At the DFT-r2SCAN level, Ca1 O12 Sn4 Sr3 in No. 6 shows a Froehlich coupling parameter of the electron polaron of 1.79, a stabilisation energy of the electron polaron of 111 meV, an effective mass of the electron polaron of 0.53 mₑ, an α_h of 4.54, a binding energy of the hole polaron of 296 meV and a polaronic hole mass of 8.0 mₑ.
At the DFT-r2SCAN level, YGaO3 in C2/c shows a Froehlich coupling parameter of the electron polaron of 1.92, a stabilisation energy of the electron polaron of 128 meV, an effective mass of the electron polaron of 0.62 mₑ, an α_h of 4.83, a binding energy of the hole polaron of 335 meV and an average LO phonon energy of 65 meV.
At the DFT-r2SCAN level, Na1 S7 Si1 Sm3 in No. 173 shows a Froehlich coupling parameter of the electron polaron of 1.79, a stabilisation energy of the electron polaron of 61 meV, an effective mass of the electron polaron of 1.2 mₑ, an α_h of 2.44, a binding energy of the hole polaron of 83 meV and a polaronic hole mass of 2.7 mₑ.
According to r2SCAN+rVV10 and r2SCAN, In1 Se3 Si1 in No. 12 has a Froehlich coupling parameter of the electron polaron of 1.01, a stabilisation energy of the electron polaron of 18 meV, an effective mass of the electron polaron of 0.35 mₑ, an α_h of 1.44, a binding energy of the hole polaron of 26 meV and a polaronic hole mass of 0.89 mₑ.